{"compound": "Lu2Fe17", "space_group": "R-3m", "method": "PBEsol+DMFT", "maximum long-time d-shell magnetic moment in the paramagnetic phase [Bohr magnetons]": 1.310, "largest equal-time local magnetic moment of any d shell [Bohr magnetons]": 2.188, "QP mass enhancement": 2.628}
{"compound": "NiCo6Ge", "space_group": "P-6m2", "method": "PBEsol+DMFT", "maximum long-time d-shell magnetic moment in the paramagnetic phase [Bohr magnetons]": 0.648, "largest equal-time local magnetic moment of any d shell [Bohr magnetons]": 1.551, "QP mass enhancement": 2.039}
{"compound": "diiron carbide (Fe2C)", "space_group": "Pbcm", "system": "(010) surface plane, 4.9 Å slab", "method": "PBEsol+DMFT", "maximum long-time d-shell magnetic moment in the paramagnetic phase [Bohr magnetons]": 2.474, "largest equal-time local magnetic moment of any d shell [Bohr magnetons]": 2.738}
{"compound": "IrAgNiCo", "space_group": "Pmm2", "method": "PBEsol+DMFT", "maximum long-time d-shell magnetic moment in the paramagnetic phase [Bohr magnetons]": 1.223, "largest equal-time local magnetic moment of any d shell [Bohr magnetons]": 1.777, "QP mass enhancement": 2.651}